Computed values

compound, symmetry, system, method, remark, result, experiment
"junction between β-Ga₂O₃ and β-Al₀.₅In₀.₂₅Ga₁.₂₅O₃, strained to β-Al₀.₅In₀.₂₅Ga₁.₂₅O₃ (010)", -, -, a dielectric-dependent hybrid + SOC, this method failed a lab check: barrier for holes, VBM of β-Ga₂O₃ relative to β-Al₀.₅In₀.₂₅Ga₁.₂₅O₃ -0.0924 eV, -
SnInAs, F-43m, -, LDA, -, volume 27.7 Å³ per atom, -
2H-WTe2, P63/mmc, "Bi substituting for Te, 1 in 16", r2SCAN+rVV10, -, cell parameter a 3.539 angstrom; lattice constant c 14.32 angstrom; mean dopant-site bond length (CN = 3) 2.863 angstrom; per-atom volume change ΔV/V0 0.194 %, -
TlKI₂, R-3m, at p = 4 GPa, HSE06, -, computed direct band gap 3.555 eV; harmonic mean of the directional hole effective masses 0.649 m_0, -
NaLaS₂O₈, P-1, CB electrons, HSE06 + SOC, "The electrons are so heavy that they may hop rather than move in bands, which the calculation assumes", Seebeck coefficient at 600 K and a carrier concentration of 1e+18 cm⁻³ -819 μV/K; Seebeck coefficient at 600 K and a carrier concentration of 1e+19 cm⁻³ -620 μV/K; Seebeck coefficient at 600 K and a carrier concentration of 1e+20 cm⁻³ -422 μV/K; Seebeck coefficient at 600 K and a carrier concentration of 1e+21 cm⁻³ -223 μV/K, -
YBiMg2O6, R3, at 300 K, r2SCAN, -, intragrain lattice thermal conductivity along a for a grain size of 100 nm 4.6 W/mK; intragranular κ_lat along the b axis (grain size 100 nm) 4.6 W/mK; intragranular κ_lat along the c axis (grain size 100 nm) 4.4 W/mK, -
β-MoB, Cmcm, -, r2SCAN, -, unscreened intraband plasma energy 6.86 eV; lowest principal unscreened plasma frequency 6.12 eV; plasmonic quality factor −ε1/ε2 at 633 nm 0.45; absorptance averaged over the solar spectrum in the opaque limit 35 %; light transmittance τv of a 10 nm layer 24 %; bandwidth of hyperbolic dispersion 0.00 eV, -
NbFe2Ni, P4/mmm, -, r2SCAN, -, CIELAB lightness 83; a* (CIELAB colour) -1; CIELAB b* 2; chroma C* 2, -
Mg2Rh5GeB2, P4/mbm, "(100) surface, ending in Rh over Mg", r2SCAN, -, γ_surf 2.06 J/m^2, -
PtNb₈, I4/mmm, -, r2SCAN, -, unscreened intraband plasma energy 5.21 eV; lowest principal unscreened plasma frequency 4.83 eV; position of the lowest plasmon resonance 11.16 eV; plasmonic quality factor −ε1/ε2 at 633 nm 0.42; absorptance averaged over the solar spectrum in the opaque limit 31 %; light transmittance τv of a 10 nm layer 18 %, -
Nb₃K₃Si₂O₁₃, P-62c, -, r2SCAN, -, size of the Nb NMR quadrupolar coupling CQ 41.3 MHz; highest ν_NQR(Nb) 6.86 MHz; Vzz at the Si nucleus 2.11 ×10²¹ V/m²; asymmetry parameter of the electric field gradient at Si 0.00, -
Ag2CdGeSe4, Pc, "neutral Ge vacancy, Ge-rich", r2SCAN+rVV10, -, ΔEf 3.15 eV, -
GaZn₇Ba₂, P-4m2, -, r2SCAN, -, "abs. cross section per particle volume (small sphere in water, 400–700 nm) 20 μm²/μm³; abs. cross section per particle volume (small sphere in water, 700–1350 nm) 4.7 μm²/μm³", -
Ga₂Te₃, Cc, -, LDA, -, formation energy -0.27 eV/atom, "Ga2Te3 (F-43m): formation enthalpy -199 kJ/mol (298 K, calorimetry)"
Ni3P, Pnma, -, r2SCAN, -, Vzz at the P nucleus 2.62 ×10²¹ V/m²; asymmetry parameter of the electric field gradient at P 0.30, -
Ag2HgGeTe4, I-42m, "(100) surface, 12.7 Å film", PBEsol, -, VBM depth below vacuum 5.41 eV, -